Computed values

r²SCAN+U gives CoF<sub>3</sub> (C2/c, #15) a largest altermagnetic band splitting of 0.27 eV, an average altermagnetic spin splitting of 0.061 eV and an energy by which the lowest altermagnetic ordering is favored over its best non-AM competitor of 34.6 meV per magnetic atom.
r²SCAN+U gives NaMnO<sub>2</sub> (I4<sub>1</sub>/amd, #141) a largest altermagnetic band splitting of 0.30 eV and an average altermagnetic spin splitting of 0.079 eV.
DFT (r2SCAN) predicts that TbOsO<sub>4</sub> (P2<sub>1</sub>/c, #14) has a largest altermagnetic band splitting of 0.17 eV, an average altermagnetic spin splitting of 0.032 eV and an energy by which the lowest altermagnetic ordering is favored over its best non-AM competitor of -1.7 meV per magnetic atom.